DFT results

Boltzmann equation in r2SCAN+rVV10 predicts that rhombohedral Be4Al3Si5C7N3 (#160) (temperature: 300) has a r²SCAN+rVV10 κ_l,avg at room temperature of 93.7 W/(m K), a 300 K lattice thermal conductivity (LTC) in the lowest-κ direction from r2SCAN Boltzmann transport calculations of 63.44 W/(m K), a ratio of maximum to minimum directional lattice thermal conductivity at room temperature from the Boltzmann transport equation with the r2SCAN functional of 1.72, a r2SCAN BTE mode-averaged phonon linewidth normalized by frequency at room temperature of 0.37 % and a relative coherence contribution to the lattice thermal conductivity at room temperature (BTE, r2SCAN) of 0.46 %.